AlSiCN (space group P3m1) / a photodiode's simulation (drift-diffusion, with HSE06's gap and AMSET on r²SCAN's bands) (remark: for evenly absorbed light, since the calculation absorbs none) / photodiode bandwidth: 43.46 GHz / saturation current density: 17527.9 A/cm²